DFT results

Task: estimate the r²SCAN+rVV10 result for Ag2SnTe2Se (Cmc21).
Answer: average frequency weighted by the Ag partial VDOS 76 cm-1, average frequency weighted by the Sn partial VDOS 127 cm-1, average frequency weighted by the Te partial VDOS 105 cm-1 and average frequency weighted by the Se partial VDOS 135 cm-1

Task: estimate the r²SCANh result for Ba₈Pt₇ZrTe₈O₄₈ (P312, No. 149).
Answer: formation energy -1.68 eV per atom

Q: What does r2SCAN give for the (101) Sc₃TaRu₄ surface (I4/mmm, No. 139)?
A: The surface energy γ is 2.45 J m⁻².

Task: estimate the r2SCAN result for Ca3Sn2Cu2As4 (P-3m1) (remark: without LO-TO splitting).
Answer: highest phonon wavenumber at q = 0 (without LO–TO splitting) 237 cm-1

Task: estimate the r²SCAN+rVV10 result for P4/mbm Ta3B2(110) on Fm-3m Cu(111), fit 3.
Answer: W_sep 4.11 J m⁻², shortest interatomic distance across the interface 2.54 Å and work function difference (Ta₃B₂ minus Cu) -0.00562 eV

Q: What does r²SCAN+rVV10 give for Cs₃VS₄ (Pnma, No. 62)?
A: The closest V–S contact distance is 2.14 Å and the closest Cs–S contact distance is 3.43 Å.

Q: What does r2SCAN give for Y₂AgZnAs₂O₂ (P4̄m2, No. 115)?
A: The N(EF) is 0.18 per eV per atom.

Task: estimate the r²SCAN+rVV10 result for Zr₂TaSe₆ (C2/m, No. 12).
Answer: closest Ta–Se contact distance 2.59 Å and closest Zr–Se contact distance 2.67 Å

Q: What does r2SCAN give for TlScS₂ (P6₃/mmc, No. 194) (300 K)?
A: The wavenumber below which modes carry 50% of the heat in a polycrystal with 100 nm grains is 133 cm-1 and the wavenumber below which modes carry 90% of the heat in a polycrystal with 100 nm grains is 276 cm-1.

Task: estimate the r2SCAN result for Na₆HfF₁₂ (P1̄, No. 2).
Answer: closest Hf–F contact distance 1.99 Å, shortest F–F bond length 2.00 Å and closest Na–F contact distance 2.16 Å

Task: estimate the HSE06 result for Agᵢ in amorphous Sc₂O₃ (remark: this method missed its lab check; a learned potential made the glass; often inside a band).
Answer: σ of the vertical level E − EV over sites, q = +2 → +3 0.28 eV

Task: estimate the r2SCAN result for Sc₃RuGa₂ (P4/mmm, No. 123).
Answer: absolute value of the nuclear quadrupole coupling constant of gallium 6.81 MHz and position of the highest-frequency peak in the gallium NQR spectrum 3.40 MHz

Q: What does r2SCAN give for Y₂IrCu (P2₁/m, No. 11)?
A: The reflectivity for light of wavelength 450 nm is 53 %, the reflectivity for light of wavelength 550 nm is 50 %, the reflectivity for light of wavelength 633 nm is 49 % and the reflectivity for light of wavelength 650 nm is 50 %.

Task: estimate the r2SCAN result for Sc₂TiZn₃ (P4/mmm, No. 123).
Answer: imaginary part of the interband dielectric function at 0.5 eV 35, imaginary part of the interband dielectric function at 0.75 eV 15, imaginary part of the interband dielectric function at 1 eV 16, imaginary part of the interband dielectric function at 1.25 eV 20, imaginary part of the interband dielectric function at 1.5 eV 21 and imaginary part of the interband dielectric function at 2 eV 18

Task: estimate the r2SCAN result for InIrO₄ (I4₁md, No. 109).
Answer: antiferromagnetic-to-paramagnetic transition temperature 228 K, mean-field ordering temperature 377 K, ΘCW -428 K, magnon bandwidth 157 meV and largest spin-wave velocity 56 km/s

Task: estimate the r2SCAN result for ZrSiNbN3 (P3m1).
Answer: lowest zone-centre optic mode frequency (negative when imaginary) 146.9 cm-1

Task: estimate the r²SCAN+rVV10 result for C₁₆H₂₈Mg₃N₂O₂₄ (P1̄, No. 2).
Answer: calculated direct gap Eg^dir 3.41 eV

Q: What does r²SCAN+rVV10 give for CuCd₂GaTe₄ (I4̄2m, No. 121)?
A: The in-plane (ab) hole effective mass is 0.62 m_e and the c-axis hole effective mass is 0.62 m_e.

Task: estimate the r2SCAN result for SrF₂ (P4/nmm, No. 129).
Answer: magnetic moment per atom 0.00 μB/atom

Task: estimate the HSE06 result for the (113) surface of α-HgI2 (P42/nmc) (ending in I over Hg, from the bulk band edges).
Answer: surface ionisation energy 6.76 eV

Q: What does LDA give for C2H6Hg2O6Te2 (C2/c) (at 6 GPa)?
A: The calculated bandgap is 1.81 eV.

Task: estimate the r2SCAN result for LaYCu₂Ge₂ (P3̄m1, No. 164).
Answer: real permittivity ε′ at 633 nm -2.6 and imaginary part of the dielectric constant at a wavelength of 633 nm 16

Task: estimate the r2SCAN result for Ba₂SrS₃ (P3̄m1, No. 164).
Answer: elastic-constant Debye temperature TD 276.8 K

Q: What does r²SCAN+U give for K2NiF4-type SrLaCoO₄ (I4mm, No. 107) (600 K)?
A: The wavenumber below which modes carry 50% of the heat in a polycrystal with 100 nm grains is 91 cm-1 and the wavenumber below which modes carry 90% of the heat in a polycrystal with 100 nm grains is 371 cm-1.